DFT results

We ran r²SCAN on PtSn with In substituted for 3 of the 10 Sn atoms and found that its volume change on formation from the elements is -4.49 %, its ΔfH is -0.667 eV/atom and its energy above the convex hull of competing phases is -0.021 eV/atom.
When rhombohedral La2H4S in R-3m, #166 is calculated with r²SCAN, the isochoric molar heat capacity at 50 K is 23.8 J/(mol K), the isochoric molar heat capacity at 100 K is 51.8 J/(mol K), the isochoric molar heat capacity at 200 K is 79.1 J/(mol K), the isochoric molar heat capacity at 298 K is 101.5 J/(mol K), the isochoric molar heat capacity at 600 K is 143.5 J/(mol K) and the isochoric molar heat capacity at 1000 K is 161.7 J/(mol K).
We ran PBEsol+DMFT on orthorhombic MgZrNi2 in Amm2, #38 and found that its electronic specific heat coefficient is 7.160 mJ/(mol K²).
We ran PBEsol+DMFT on HfFeAuSi2 in I-4m2 and found that its electronic specific heat coefficient is 12.230 mJ/(mol K²).
We ran r²SCAN on Hf6AuBi2 in P-62m and found that its hull distance is 22 meV per atom, its E_coh is 5.40 eV per atom, its total DOS at the Fermi energy is 0.56 per eV per atom, its unenhanced Sommerfeld coefficient γ is 11.79 mJ/(mol K²), its density is 13.99 g/cc and its formation energy E_f calculated with spin–orbit coupling (SOC) is -0.272 eV per atom.
When cubic InNiBi in F-43m, #216 is calculated with PBEsol+DMFT, the electronic specific heat coefficient is 3.192 mJ/(mol K²).
When tetragonal Ba2Mn3As2O2 in I4/mmm, #139 is calculated with r²SCAN, the hull distance is 0.0 meV per atom, the E_coh is 4.44 eV per atom, the total DOS at the Fermi energy is 0.21 per eV per atom, the unenhanced Sommerfeld coefficient γ is 4.32 mJ/(mol K²) and the density is 5.82 g/cc.
When HfTaFe4 in P-3m1 is calculated with PBEsol+DMFT, the electronic specific heat coefficient is 52.842 mJ/(mol K²).
When tetragonal Ta2MnNi9 in P4/mmm, #123 is calculated with r²SCAN, the hull distance is 26 meV per atom, the E_coh is 5.35 eV per atom, the total DOS at the Fermi energy is 0.17 per eV per atom, the unenhanced Sommerfeld coefficient γ is 4.7 mJ/(mol K²), the density is 11.1 g/cc and the formation energy E_f calculated with spin–orbit coupling (SOC) is -0.273 eV per atom.
We ran r²SCAN+U on rhombohedral MgCo2SbO6 in R3, #146 and found that its isochoric molar heat capacity at 50 K is 14 J/(mol K), its isochoric molar heat capacity at 100 K is 56 J/(mol K), its isochoric molar heat capacity at 200 K is 135 J/(mol K), its isochoric molar heat capacity at 298 K is 181 J/(mol K), its isochoric molar heat capacity at 600 K is 228 J/(mol K) and its isochoric molar heat capacity at 1000 K is 241 J/(mol K).
We ran r²SCAN on trigonal LaAgAu2Al2 in P-3m1, #164 and found that its hull distance is 68 meV per atom, its E_coh is 4.10 eV per atom, its total DOS at the Fermi energy is 0.46 per eV per atom, its unenhanced Sommerfeld coefficient γ is 6.54 mJ/(mol K²), its density is 9.36 g/cc and its formation energy E_f calculated with spin–orbit coupling (SOC) is -0.647 eV per atom.
We ran r²SCAN+rVV10 on non-crystalline BH (atomic ratio B:H = 80:20, 1.748 g/cc) (remark: a learned potential made the glass; the alloy has partly unmixed) and found that its phonon entropy Sph (T = 300 K) is 0.809 k_B per atom and its ZPE is 148 meV per atom.